Compound; Space group; Case; Functional; Remark; Result
barium yttrium gold sulfide (BaYAuS3); Cmcm; V(S) center, site 8f at 0 0.37 0.55; r²SCAN with HSE06 band edges; "further charges may be stable; By its imaginary polar vibration the perfect crystal would distort at 0 K, and these numbers are for the undistorted form"; "zero phonon line (electron capture at charge +2) 1.74 eV; relaxation energy (electron capture at charge +2) 1.04 eV; mean phonon energy (electron capture at charge +2) 14 meV; lower bound on the Huang Rhys factor (electron capture at charge +2) 73.4; classical barrier to nonradiative capture (electron capture at charge +2) 0.12 eV; emission peak if radiative (electron capture at charge +2) 0.69 eV"
palladium platinum silicide (Pd3PtSi4); Pm; -; r2SCAN meta-GGA; metallic, and in good metals electrons carry most of the heat; "bulk over shear modulus 2.31; longitudinal sound speed 5.52 km/s; transverse sound speed 2.89 km/s; mean sound speed 3.23 km/s; Debye temperature 392 K; minimum lattice thermal conductivity 1.0 W/(m K)"
Al2GeSe; P-4m2; -; HSE06 hybrid DFT; -; volume 23.9 Å³/atom
germanium(II) sulfide (GeS); P4/nmm; -; r²SCAN + spin-orbit coupling; The undoped crystal's own electrons and holes change the coefficient by 10 μV/K or more up to 10¹⁸ per cm³ at 900 K, and the second set's often at heavier doping and lower temperature too. Those values hang on the gap, and on giving electrons and holes the same relaxation time. r2SCAN usually makes a gap too narrow. HSE06 gives these bands a gap of 1.13 eV; "undoped conductivity over relaxation time (a, 600 K) 0.0055 ×10¹⁸ per Ω m s; undoped conductivity over relaxation time (a, 900 K) 0.19 ×10¹⁸ per Ω m s; undoped conductivity over relaxation time (c, 600 K) 0.0015 ×10¹⁸ per Ω m s; undoped conductivity over relaxation time (c, 900 K) 0.068 ×10¹⁸ per Ω m s"
CsCl2; I4/mmm; -1.5% uniaxial strain along [100], other dimensions held; DFT (PBEsol); -; static dielectric constant 9.3
ordered Cd0.25Zn0.75S0.75Te0.25; Cm; P(S) center (site 3 of 3), 1 in 12; DFT (PBEsol); -; substitution energy 1.30 eV
natisite-type Li2TiGeO5; -; -; r2SCAN meta-GGA; -; "nearest neighbours (Ti–O) 1.70 Å; nearest neighbours (Ge–O) 1.75 Å; nearest neighbours (Li–O) 2.04 Å"
cadmium zinc selenide (CdZn5Se6); P3m1; -; DFT-LDA; -; volume 22.7 Å³/atom
indium gallium sulfide (InGaS3); Cmc2_1; -1.5% biaxial strain in the (010) plane; PET-OMat-S+D3(BJ) (machine-learned potential); -; lowest optical phonon at the zone centre (negative if imaginary) 38.81 cm⁻¹
chromium zirconium niobium oxide (CrZrNbO6); P4_2nm; -; r²SCAN+U and HSE06; signs depend on the cell's orientation; "piezoelectric strain coefficient (d15) -3.9 pC/N; piezoelectric strain coefficient (d31) -1.1 pC/N; piezoelectric strain coefficient (d33) -0.1 pC/N"
perovskite-type ScRh3B; -; (100) surface plane, top layer Rh2B, then ScRh; r2SCAN meta-GGA; -; work function 5.40 eV
P63mc CdBr2(0001) [4H polytype] on P4/nmm PrSF(001); -; -; r²SCAN+rVV10; -; "work of separation 0.213 J/m²; shortest distance across 3.62 Å; interface dipole -0.0881 eV"